Calculated properties

| crystal | space group | theory | result |
|---|---|---|---|
| SiPd | F-43m | DFT (PBE) | volume of the conventional unit cell (Z = 4) 162.9 Å³ |
| Nb2P | Pnma | r2SCAN meta-GGA | conventional cell volume 190.2 Å³; number of formula units Z 4 |
| Sr2AgIn7 | P-4m2 | r2SCAN meta-GGA | cell volume V 279.2 Å³; number of atoms in the cell 10; volume per atom 27.92 Å³ |
| Pd3In | Pm-3m | DFT (PBEsol) | unit-cell volume 62.56 Å³; number of atoms in the cell 4 |
| C4H8N10S8 | P-1 | HSE06+D3(BJ) | cell volume (30 atoms) 404.5 Å³ |
| SiSeF8 | P-1 | r²SCAN+rVV10 | cell volume V (20 atoms) 267.6 Å³ |
| BaSr3Au4Sn2 | C2 | DFT (PBEsol) | volume of the unit cell 544.1 Å³; number of atoms in the cell 20 |
| CeTiGe | P4/nmm | r2SCAN meta-GGA | volume of the unit cell 136.4 Å³; number of atoms in the cell 6 |